Calculated properties

crystal	symmetry	method	calculated bandgap energy [eV]	experiment
pyrite-type SnO₂	-	GW (G0W0@r2SCAN)	2.81	SnO2 (phase not stated): band gap 3.6 eV (bulk, approximate)
Cu2PdSiTe4	I-42m	HSE06	0.00	-